Task: estimate the r²SCAN with HSE06 band edges result for the point defect N_O in MgPt3O6 (Cmmm) (site 8p at 0.21 0.37 0).
Answer: ZPL (e⁻ capture at q = 0) 0.93 eV, E_rel (e⁻ capture at q = 0) 0.54 eV, average vibrational quantum for electron capture by a centre of charge 0 42 meV, HR factor S, lower limit (e⁻ capture, charge state 0) 12.8 and classical barrier for nonradiative electron capture in the 0 charge state 0.07 eV

Task: estimate the r²SCAN with HSE06 band edges result for the point defect Li_i in Li4UO5 (I4/m).
Answer: zero-phonon line (ZPL) for hole capture at q = 0 2.90 eV, lattice relaxation energy for hole capture by the 0 charge state 0.41 eV, average phonon energy ⟨ħω⟩ for hole trapping at a defect of charge 0 87 meV, Huang–Rhys factor S (lower bound, hole capture, q = 0) 4.7, classical barrier height E_b for nonradiative h⁺ capture at q = 0 3.79 eV and peak emission energy E_em for hole capture at charge 0 (if radiative) 2.49 eV

Q: What does r²SCAN with HSE06 band edges give for the point defect Zr_Y in YScO2Se (P21/m) (remark: further charges may be stable)?
A: The zero-phonon line (ZPL) for hole capture at q = 0 is 2.58 eV, the lattice relaxation energy for hole capture by the 0 charge state is 0.53 eV, the average phonon energy ⟨ħω⟩ for hole trapping at a defect of charge 0 is 56 meV, the Huang–Rhys factor S (lower bound, hole capture, q = 0) is 9.4, the classical barrier height E_b for nonradiative h⁺ capture at q = 0 is 1.97 eV and the peak emission energy E_em for hole capture at charge 0 (if radiative) is 2.05 eV.

Q: What does r²SCAN+rVV10 with HSE06 band edges give for the point defect Eu_W in ordered W0.5Mo0.5Se2 (Cmm2)?
A: The ZPL (e⁻ capture at q = -1) is 0.78 eV, the E_rel (e⁻ capture at q = -1) is 0.03 eV, the luminescence band maximum for radiative capture of an electron by the defect with charge -1 is 0.74 eV and the luminescence band width at 300 K for capture of an electron by the defect with charge -1 is 0.10 eV.

Task: estimate the r²SCAN with HSE06 band edges result for the point defect P_Zn in chalcopyrite zinc silicon phosphide.
Answer: zero-phonon line (ZPL) for hole capture at q = 0 1.31 eV, lattice relaxation energy for hole capture by the 0 charge state 0.46 eV, average phonon energy ⟨ħω⟩ for hole trapping at a defect of charge 0 29 meV, Huang–Rhys factor S (lower bound, hole capture, q = 0) 15.9, classical barrier height E_b for nonradiative h⁺ capture at q = 0 0.39 eV and peak emission energy E_em for hole capture at charge 0 (if radiative) 0.85 eV

Q: What does r²SCAN+rVV10 with HSE06 band edges give for H vacancy in PrErH2Cl4 (P-6m2) (site 1f at 2/3 1/3 0.5) (remark: further charges may be stable)?
A: The zero-phonon line (ZPL) for hole capture at q = 0 is 3.42 eV, the lattice relaxation energy for hole capture by the 0 charge state is 0.84 eV, the average phonon energy ⟨ħω⟩ for hole trapping at a defect of charge 0 is 32 meV, the Huang–Rhys factor S (lower bound, hole capture, q = 0) is 26.4, the classical barrier height E_b for nonradiative h⁺ capture at q = 0 is 1.99 eV and the peak emission energy E_em for hole capture at charge 0 (if radiative) is 2.58 eV.

Q: What does r²SCAN+rVV10 with HSE06 band edges give for the point defect Li_Mg in magnesium chloride diammoniate (Mg(NH3)2Cl2) (C2/m) (remark: The perfect crystal gains by a distortion that a defect or a carrier set off in another calculation, so it is probably unstable at 0 K, and these numbers are for the undistorted form)?
A: The ZPL (e⁻ capture at q = 0) is 5.28 eV, the E_rel (e⁻ capture at q = 0) is 1.16 eV, the average vibrational quantum for electron capture by a centre of charge 0 is 98 meV, the classical barrier for nonradiative electron capture in the 0 charge state is 3.66 eV, the luminescence band maximum for radiative capture of an electron by the defect with charge 0 is 4.12 eV and the luminescence band width at 300 K for capture of an electron by the defect with charge 0 is 0.81 eV.

Q: What does r²SCAN+rVV10 with HSE06 band edges give for the point defect V_Sr in ordered SrSe0.75S0.25 (P4/mmm) (site 1b at 0 0 0.5)?
A: The ZPL (e⁻ capture at q = -1) is 2.14 eV, the E_rel (e⁻ capture at q = -1) is 0.52 eV, the average vibrational quantum for electron capture by a centre of charge -1 is 19 meV, the HR factor S, lower limit (e⁻ capture, charge state -1) is 27.2, the classical barrier for nonradiative electron capture in the -1 charge state is 1.26 eV and the luminescence band maximum for radiative capture of an electron by the defect with charge -1 is 1.62 eV.

Task: estimate the r²SCAN with HSE06 band edges result for O on P's site in Ga3AlP4 (P-43m).
Answer: zero-phonon line (ZPL) for hole capture at q = 0 1.25 eV and peak emission energy E_em for hole capture at charge 0 (if radiative) 0.92 eV

Q: What does r²SCAN+rVV10 with HSE06 band edges give for interstitial Li in Pd(NO3)2 (P21/c) (remark: further charges may be stable)?
A: The ZPL (e⁻ capture at q = +1) is 1.84 eV, the E_rel (e⁻ capture at q = +1) is 0.72 eV, the luminescence band maximum for radiative capture of an electron by the defect with charge +1 is 1.12 eV and the luminescence band width at 300 K for capture of an electron by the defect with charge +1 is 0.48 eV.

Task: estimate the r²SCAN with HSE06 band edges result for Na on Ba's site in Ba2NH (R-3m) (remark: further charges may be stable).
Answer: ZPL (e⁻ capture at q = 0) 1.23 eV and E_rel (e⁻ capture at q = 0) 1.31 eV

Q: What does r²SCAN with HSE06 band edges give for the point defect V_O in MgSn(BO3)2 (R-3) (remark: further charges may be stable)?
A: The zero-phonon line (ZPL) for hole capture at q = +1 is 3.04 eV, the lattice relaxation energy for hole capture by the +1 charge state is 1.81 eV, the average phonon energy ⟨ħω⟩ for hole trapping at a defect of charge +1 is 67 meV, the Huang–Rhys factor S (lower bound, hole capture, q = +1) is 27.0, the classical barrier height E_b for nonradiative h⁺ capture at q = +1 is 0.21 eV and the peak emission energy E_em for hole capture at charge +1 (if radiative) is 1.23 eV.

Q: What does r²SCAN with HSE06 band edges give for the point defect Si_N in wurtzite gallium nitride?
A: The zero-phonon line (ZPL) for hole capture at q = -1 is 1.82 eV and the average phonon energy ⟨ħω⟩ for hole trapping at a defect of charge -1 is 61 meV.

Task: estimate the r²SCAN with HSE06 band edges result for C on O's site in BaTi5O11 (P21/c) (site 4e at 0.21 0.57 0.67) (remark: further charges may be stable).
Answer: zero-phonon line (ZPL) for hole capture at q = -2 3.21 eV, lattice relaxation energy for hole capture by the -2 charge state 0.79 eV, average phonon energy ⟨ħω⟩ for hole trapping at a defect of charge -2 73 meV, Huang–Rhys factor S (lower bound, hole capture, q = -2) 10.8, classical barrier height E_b for nonradiative h⁺ capture at q = -2 1.84 eV and peak emission energy E_em for hole capture at charge -2 (if radiative) 2.42 eV

Task: estimate the r²SCAN+rVV10 with HSE06 band edges result for the point defect Na_W in 2H-tungsten diselenide (P63/mmc).
Answer: zero-phonon line (ZPL) for hole capture at q = -2 0.91 eV, lattice relaxation energy for hole capture by the -2 charge state 0.06 eV, peak emission energy E_em for hole capture at charge -2 (if radiative) 0.85 eV and emission bandwidth at 300 K for hole capture by a center of charge -2 0.13 eV

Q: What does HSE06 hybrid DFT give for interstitial Si in BaSi4O9 (P-6c2) (remark: further charges may be stable)?
A: The zero-phonon line (ZPL) for hole capture at q = +1 is 3.14 eV, the lattice relaxation energy for hole capture by the +1 charge state is 1.22 eV, the peak emission energy E_em for hole capture at charge +1 (if radiative) is 1.92 eV and the emission bandwidth at 300 K for hole capture by a center of charge +1 is 0.82 eV.

Q: What does r²SCAN with HSE06 band edges give for the point defect V_Mo in Bi10Mo3O24 (C2) (site 4c at 0.13 0.96 0.93) (remark: further charges may be stable; From another starting structure this defect rearranged the whole cell, so a lower form exists, its energies are upper limits, and its levels may be wrong)?
A: The zero-phonon line (ZPL) for hole capture at q = -3 is 1.92 eV, the lattice relaxation energy for hole capture by the -3 charge state is 0.93 eV, the peak emission energy E_em for hole capture at charge -3 (if radiative) is 0.99 eV and the emission bandwidth at 300 K for hole capture by a center of charge -3 is 0.61 eV.

Q: What does r²SCAN with HSE06 band edges give for the point defect C_S in Al2CS (I-42d) (remark: further charges may be stable)?
A: The zero-phonon line (ZPL) for hole capture at q = -2 is 1.61 eV, the lattice relaxation energy for hole capture by the -2 charge state is 0.42 eV, the average phonon energy ⟨ħω⟩ for hole trapping at a defect of charge -2 is 47 meV, the Huang–Rhys factor S (lower bound, hole capture, q = -2) is 8.9, the classical barrier height E_b for nonradiative h⁺ capture at q = -2 is 0.83 eV and the peak emission energy E_em for hole capture at charge -2 (if radiative) is 1.19 eV.

Q: What does r²SCAN with HSE06 band edges give for the point defect S_Cd in CdBeS2 (Pna21)?
A: The zero-phonon line (ZPL) for hole capture at q = -1 is 1.92 eV, the lattice relaxation energy for hole capture by the -1 charge state is 0.77 eV, the average phonon energy ⟨ħω⟩ for hole trapping at a defect of charge -1 is 29 meV, the Huang–Rhys factor S (lower bound, hole capture, q = -1) is 26.7, the classical barrier height E_b for nonradiative h⁺ capture at q = -1 is 0.43 eV and the peak emission energy E_em for hole capture at charge -1 (if radiative) is 1.15 eV.

Task: estimate the r²SCAN with HSE06 band edges result for the point defect H_i in disilicon dinitride oxide (Si2ON2) (Cmc21).
Answer: zero-phonon line (ZPL) for hole capture at q = -1 3.46 eV and emission bandwidth at 300 K for hole capture by a center of charge -1 0.90 eV

Task: estimate the r²SCAN with HSE06 band edges result for the point defect V_S in NaErS2 (R-3m) (remark: further charges may be stable).
Answer: zero-phonon line (ZPL) for hole capture at q = +1 1.93 eV, lattice relaxation energy for hole capture by the +1 charge state 0.83 eV, average phonon energy ⟨ħω⟩ for hole trapping at a defect of charge +1 22 meV, Huang–Rhys factor S (lower bound, hole capture, q = +1) 37.4, classical barrier height E_b for nonradiative h⁺ capture at q = +1 0.37 eV and peak emission energy E_em for hole capture at charge +1 (if radiative) 1.10 eV

Task: estimate the r²SCAN with HSE06 band edges result for N on O's site in H-type La2Si2O7 (P-1) (site 2i at 0.3 0.9 0.98).
Answer: ZPL (e⁻ capture at q = 0) 4.66 eV, E_rel (e⁻ capture at q = 0) 1.42 eV, average vibrational quantum for electron capture by a centre of charge 0 72 meV, HR factor S, lower limit (e⁻ capture, charge state 0) 19.6 and luminescence band maximum for radiative capture of an electron by the defect with charge 0 3.24 eV

Task: estimate the r²SCAN with HSE06 band edges result for the point defect Cr_Ti in TiGeO4 (P21/c).
Answer: ZPL (e⁻ capture at q = 0) 1.67 eV, E_rel (e⁻ capture at q = 0) 0.80 eV, average vibrational quantum for electron capture by a centre of charge 0 82 meV, HR factor S, lower limit (e⁻ capture, charge state 0) 9.8 and luminescence band maximum for radiative capture of an electron by the defect with charge 0 0.87 eV

Task: estimate the r²SCAN with HSE06 band edges result for bismuth on the aluminum site in rhombohedral perovskite BiAlO3 (remark: further charges may be stable).
Answer: zero-phonon line (ZPL) for hole capture at q = 0 2.32 eV, lattice relaxation energy for hole capture by the 0 charge state 0.76 eV, average phonon energy ⟨ħω⟩ for hole trapping at a defect of charge 0 63 meV, Huang–Rhys factor S (lower bound, hole capture, q = 0) 12.1, classical barrier height E_b for nonradiative h⁺ capture at q = 0 0.79 eV and peak emission energy E_em for hole capture at charge 0 (if radiative) 1.55 eV